DFT results

DFT-r2SCAN predicts that SmCoO3 (#62) has a unit cell volume (20 atoms) of 211.2 Å³. DFT-PBEsol gives Er2SbSe (#166) a volume of the conventional unit cell (hexagonal axes) of 319.0 Å³ and a number of atoms in the cell of 12. DFT-r2SCAN predicts that MnFe4C3 (#63) has a volume of the unit cell (Z = 4) of 300.2 Å³. r²SCAN+rVV10 predicts that TlV3O9 (#12) has a cell volume of 625.6 Å³ and a number of atoms in the cell of 52. DFT-r2SCAN gives LiPbF3 (#167) a unit cell volume (hexagonal axes, 30 atoms) of 355.8 Å³. r²SCAN+rVV10 gives Ti2AlB2 (P-6m2) a unit cell volume (Z = 1) of 59.75 Å³. DFT-PBEsol predicts that bct Sn (#139) has a volume of the conventional unit cell of 52.42 Å³, a number of atoms in the cell of 2 and a volume per atom of 26.21 Å³. SCAN gives Li8Te3SeO16 (#3) a volume of the conventional unit cell (Z = 1) of 293.8 Å³ and a volume per atom of 10.49 Å³. HISS+SOC gives SrCaPt2Ga (#44) a volume of the unit cell (Z = 2) of 225.1 Å³ and a volume per atom of 22.51 Å³. PET-MAD-S 1.6 (machine-learned potential) predicts that K2TaSbO6 (#123) has a cell volume V (10 atoms) of 126.3 Å³. DFT-PBEsol predicts that V2WNb2 (R-3m) has a unit cell volume (hexagonal axes) of 229.0 Å³ and a number of formula units Z of 3. optPBE-vdW gives Zr3SSe5 (#156) a conventional cell volume of 234.9 Å³ and a number of formula units Z of 1. DFT-PBEsol predicts that YPt5 (#191) has a unit cell volume of 106.4 Å³, a number of formula units Z of 1 and a volume per atom of 17.73 Å³. RPBE predicts that GaAs has a conventional cell volume (Z = 4) of 197.4 Å³. DFT-PBEsol predicts that BaRuO4 (#141) has a volume of the unit cell of 442.4 Å³ and a number of formula units Z of 4. DFT-PBEsol predicts that Be4IrTl (#216) has a volume of the conventional unit cell of 263.4 Å³, a number of formula units Z of 4 and a volume per atom of 10.97 Å³. r²SCAN+U gives Li2MnF5 (#15) a volume of the conventional unit cell (32 atoms) of 335.4 Å³. DFT-r2SCAN predicts that AlP3 (Im-3) has a unit cell volume of 582.1 Å³ and a number of atoms in the cell of 32. optB86b-vdW predicts that GeF4 (#64) has a unit-cell volume (Z = 4) of 244.4 Å³. DFT-r2SCAN gives SrCaTi2O6 (#26) a unit cell volume of 232.1 Å³ and a number of formula units Z of 2. DFT-PBEsol gives CaHgCl2 (R-3m) a unit-cell volume (hexagonal axes, Z = 3) of 382.3 Å³ and a volume per atom of 31.86 Å³. TPSS gives MgNi2In (#194) a cell volume of 120.7 Å³ and a number of atoms in the cell of 8. SevenNet-0 (machine-learned potential) predicts that Sc2InYN4 (#65) has a unit cell volume (16 atoms) of 203.9 Å³. r²SCAN+rVV10 gives CaTh2S3 (#139) a unit cell volume of 276.5 Å³ and a number of formula units Z of 2.